Computed values

DFT (r2SCAN) gives Ba2O10Ru3 in #12 an isochoric heat capacity (50 K) of 56 J/(mol K), an isochoric heat capacity (100 K) of 130 J/(mol K), an isochoric heat capacity (200 K) of 236 J/(mol K), an isochoric heat capacity (298 K) of 291 J/(mol K), an isochoric heat capacity (600 K) of 348 J/(mol K) and an isochoric heat capacity (1000 K) of 364 J/(mol K).